First-principles data

[r²SCAN] NbW6Mo (P4/mmm, No. 123): niobium 4d density of states at the Fermi energy per eV per niobium atom = 0.31, tungsten 5d density of states at the Fermi energy per eV per tungsten atom = 0.28, molybdenum 4d density of states at the Fermi energy per eV per molybdenum atom = 0.30
[r²SCAN] MgZrNi2 (P4/mmm, No. 123): zirconium 4d density of states at the Fermi energy per eV per zirconium atom = 0.75, nickel 3d density of states at the Fermi energy per eV per nickel atom = 0.53
[r²SCAN] LaCuPO (P4/nmm, No. 129): lanthanum 5d density of states at the Fermi energy per eV per lanthanum atom = 0.095, lanthanum 4f density of states at the Fermi energy per eV per lanthanum atom = 0.043, copper 3d density of states at the Fermi energy per eV per copper atom = 0.32, phosphorus 3p density of states at the Fermi energy per eV per phosphorus atom = 0.85, oxygen 2p density of states at the Fermi energy per eV per oxygen atom = 0.035
[r2SCAN+rVV10] Y8CTe3Se3 (R-3m, No. 166): yttrium 4d density of states at the Fermi energy per eV per yttrium atom = 0.81, carbon 2p density of states at the Fermi energy per eV per carbon atom = 0.033, tellurium 5s density of states at the Fermi energy per eV per tellurium atom = 0.006, tellurium 5p density of states at the Fermi energy per eV per tellurium atom = 0.066, selenium 4p density of states at the Fermi energy per eV per selenium atom = 0.055
[r²SCAN] Ca3Cu2In7 (R-3m, No. 166): calcium 3d density of states at the Fermi energy per eV per calcium atom = 0.37, copper 3d density of states at the Fermi energy per eV per copper atom = 0.064, indium 5s density of states at the Fermi energy per eV per indium atom = 0.072, indium 5p density of states at the Fermi energy per eV per indium atom = 0.33
[r²SCAN] Sc2Pd2Ga3Ge (Cm, No. 8): scandium 3d density of states at the Fermi energy per eV per scandium atom = 0.53, palladium 4d density of states at the Fermi energy per eV per palladium atom = 0.11, gallium 4s density of states at the Fermi energy per eV per gallium atom = 0.016, gallium 4p density of states at the Fermi energy per eV per gallium atom = 0.16, germanium 4s density of states at the Fermi energy per eV per germanium atom = 0.016, germanium 4p density of states at the Fermi energy per eV per germanium atom = 0.13
[r²SCAN] LaNi3Ga4 (P4/mmm, No. 123): lanthanum 5d density of states at the Fermi energy per eV per lanthanum atom = 0.72, lanthanum 4f density of states at the Fermi energy per eV per lanthanum atom = 0.091, nickel 3d density of states at the Fermi energy per eV per nickel atom = 0.58, gallium 4s density of states at the Fermi energy per eV per gallium atom = 0.052, gallium 4p density of states at the Fermi energy per eV per gallium atom = 0.37
[r2SCAN+rVV10] Tl3Sc2VSe6 (C2/m, No. 12): thallium 6s density of states at the Fermi energy per eV per thallium atom = 0.012, thallium 6p density of states at the Fermi energy per eV per thallium atom = 0.012, scandium 3d density of states at the Fermi energy per eV per scandium atom = 0.028, vanadium 3d density of states at the Fermi energy per eV per vanadium atom = 0.84, selenium 4p density of states at the Fermi energy per eV per selenium atom = 0.039
[r²SCAN] Zr2FeZn (P4/mmm): zirconium 4d density of states at the Fermi energy per eV per zirconium atom = 0.82, iron 3d density of states at the Fermi energy per eV per iron atom = 0.65, zinc 3d density of states at the Fermi energy per eV per zinc atom = 0.021
[r²SCAN] Sc6PtZn5 (Cmmm, No. 65): scandium 3d density of states at the Fermi energy per eV per scandium atom = 0.93, platinum 5d density of states at the Fermi energy per eV per platinum atom = 0.13, zinc 3d density of states at the Fermi energy per eV per zinc atom = 0.017
[r²SCAN] Hf5NiSb3 (P63/mcm, No. 193): hafnium 5d density of states at the Fermi energy per eV per hafnium atom = 0.77, nickel 3d density of states at the Fermi energy per eV per nickel atom = 0.62, antimony 5s density of states at the Fermi energy per eV per antimony atom = 0.014, antimony 5p density of states at the Fermi energy per eV per antimony atom = 0.092
[r²SCAN] Ti5NbCo4 (P4/mmm, No. 123): titanium 3d density of states at the Fermi energy per eV per titanium atom = 0.82, niobium 4d density of states at the Fermi energy per eV per niobium atom = 0.62, cobalt 3d density of states at the Fermi energy per eV per cobalt atom = 0.21
[r²SCAN] MnCu5 (Cmmm, No. 65): manganese 3d density of states at the Fermi energy per eV per manganese atom = 0.39, copper 3d density of states at the Fermi energy per eV per copper atom = 0.097
[r²SCAN] TiPdSn (P63/mmc): titanium 3d density of states at the Fermi energy per eV per titanium atom = 1.19, palladium 4d density of states at the Fermi energy per eV per palladium atom = 0.20, tin 5s density of states at the Fermi energy per eV per tin atom = 0.008, tin 5p density of states at the Fermi energy per eV per tin atom = 0.20
[r²SCAN] HfTiSi2 (Pmc21, No. 26): hafnium 5d density of states at the Fermi energy per eV per hafnium atom = 0.27, titanium 3d density of states at the Fermi energy per eV per titanium atom = 0.47, silicon 3p density of states at the Fermi energy per eV per silicon atom = 0.048
[r²SCAN] Rb3K2IrO6 (C2/m, No. 12): iridium 5d density of states at the Fermi energy per eV per iridium atom = 2.37, oxygen 2p density of states at the Fermi energy per eV per oxygen atom = 0.73
[r2SCAN+rVV10] NiVSe3 (Ama2, No. 40): nickel 3d density of states at the Fermi energy per eV per nickel atom = 0.89, vanadium 3d density of states at the Fermi energy per eV per vanadium atom = 0.71, selenium 4p density of states at the Fermi energy per eV per selenium atom = 0.44
[r²SCAN] Y5Pt2In (I4/mcm, No. 140): yttrium 4d density of states at the Fermi energy per eV per yttrium atom = 1.16, platinum 5d density of states at the Fermi energy per eV per platinum atom = 0.15, indium 5s density of states at the Fermi energy per eV per indium atom = 0.026, indium 5p density of states at the Fermi energy per eV per indium atom = 0.72
[r2SCAN+rVV10] SrYbCd2Bi4 (I4mm): strontium 4d density of states at the Fermi energy per eV per strontium atom = 0.097, ytterbium 5d density of states at the Fermi energy per eV per ytterbium atom = 0.13, ytterbium 4f density of states at the Fermi energy per eV per ytterbium atom = 1.40, cadmium 4d density of states at the Fermi energy per eV per cadmium atom = 0.003, bismuth 6s density of states at the Fermi energy per eV per bismuth atom = 0.015, bismuth 6p density of states at the Fermi energy per eV per bismuth atom = 0.19
[r²SCAN] Sc2Mn3Ru (P63/mmc, No. 194): scandium 3d density of states at the Fermi energy per eV per scandium atom = 0.59, manganese 3d density of states at the Fermi energy per eV per manganese atom = 0.50, ruthenium 4d density of states at the Fermi energy per eV per ruthenium atom = 0.33
[r²SCAN] Zr2GaC (P63/mmc, No. 194): zirconium 4d density of states at the Fermi energy per eV per zirconium atom = 0.46, gallium 4s density of states at the Fermi energy per eV per gallium atom = 0.022, gallium 4p density of states at the Fermi energy per eV per gallium atom = 0.16, carbon 2p density of states at the Fermi energy per eV per carbon atom = 0.039
[r²SCAN] La2TiZnAs2O2 (P-4m2, No. 115): oxygen 2p density of states at the Fermi energy per eV per oxygen atom = 0.032
[r²SCAN] Eu2NiH6 (I4/mmm, No. 139): europium 5d density of states at the Fermi energy per eV per europium atom = 0.14, europium 4f density of states at the Fermi energy per eV per europium atom = 2.13, nickel 3d density of states at the Fermi energy per eV per nickel atom = 0.27, hydrogen 1s density of states at the Fermi energy per eV per hydrogen atom = 0.029
[r²SCAN] CaRhCuGe2 (I-4m2, No. 119): calcium 3d density of states at the Fermi energy per eV per calcium atom = 0.38, rhodium 4d density of states at the Fermi energy per eV per rhodium atom = 0.90, copper 3d density of states at the Fermi energy per eV per copper atom = 0.19, germanium 4s density of states at the Fermi energy per eV per germanium atom = 0.045, germanium 4p density of states at the Fermi energy per eV per germanium atom = 0.45